Simulation summary

At the DD-PBE0 level, C16H20Te2 (P-1) shows a theoretical band gap of 3.83 eV.